Computed values

BaCl$_5$CsLi$_2$ in P4/mmm, #123; r2SCAN+rVV10; total magnetic moment per formula unit 0.00 μB
CoNi$_2$Pb in P4/mmm, #123; DFT-LDA (remark: another spin order may be lower); total spin moment 1.09 μB/formula unit
B$_3$Ba$_3$ClO$_9$Pb$_2$ in C222$_1$, #20; r2SCAN meta-GGA; magnetic moment 0.00 μB/formula unit
AlCr$_3$Mn$_2$Se$_8$ in R$\bar{3}$m, #166; r2SCAN meta-GGA; net magnetic moment 19.00 μB per formula unit
Fr$_2$I$_6$Mn in Fm$\bar{3}$m, #225; r2SCAN+U+rVV10; magnetic moment per formula unit 3.03 μB
Al$_3$NO$_3$ in R$\bar{3}$m, #166; DFT (PBE); total spin moment per formula unit 0.00 μB
C$_8$H$_2$Cu$_2$N$_{12}$O in C2/c, #15; r2SCAN+rVV10; total magnetic moment 2.0 μB/formula unit
InLaPb$_6$ in Fm$\bar{3}$m, #225; r2SCAN meta-GGA; total magnetic moment per formula unit 0.00 μB